Task: estimate the Meep, on r²SCAN with the gap of HSE06 result for CdSnAsP [I212121].
Answer: extinction ratio of the wire-grid polarizer at 193 nm 18.8 dB and TM transmittance of the wire grid at 193 nm 32 %